Calculated properties

We ran r2SCAN meta-GGA on PrRu2Si2 (I4/mmm) and found that its unit cell volume is 175.1 Å³ and its number of atoms in the cell is 10.